compound	symmetry	theory	result
Tb2B2C3	Cmmm, orthorhombic	DFT-PBEsol	unit-cell volume (Z = 2) 158.6 Å³
YGaI	P-3m1, trigonal	vdW-DF3-opt2	unit-cell volume 169.7 Å³; number of formula units Z 2
CaAlO2	P21/c, monoclinic	DFT-r2SCAN	unit-cell volume 1012 Å³; number of atoms in the cell 80
CuMnAu2O6	C2/c, monoclinic	r²SCAN+U	unit-cell volume 460.4 Å³; number of atoms in the cell 40
CoWMo2Si8	Immm, orthorhombic	DFT-PBEsol	unit-cell volume 311.1 Å³; number of atoms in the cell 24; volume per atom 12.96 Å³
V2TaNbO8	Pmm2, orthorhombic	DFT-PBEsol	unit-cell volume (12 atoms) 212.1 Å³; volume per atom 17.67 Å³
LuWF6	Fm-3m, cubic	vdW-DF-cx	unit-cell volume (32 atoms) 584.0 Å³
D022 tantalum trialuminide	I4/mmm, tetragonal	DFT-r2SCAN	unit-cell volume 125.0 Å³; number of formula units Z 2
W2TeSeS2	Pmn21, orthorhombic	vdW-DF3-opt2	unit-cell volume 242.4 Å³; number of formula units Z 2
Zr2TiPt3GeSi2	Imm2, orthorhombic	DFT-r2SCAN	unit-cell volume (18 atoms) 332.5 Å³
MgHg3ZnTe5	Cm	DFT-PBEsol	unit-cell volume (20 atoms) 659.7 Å³; volume per atom 32.98 Å³
Dy2Pd2Pb	P4/mbm	DFT-PBE	unit-cell volume 227.5 Å³; number of formula units Z 2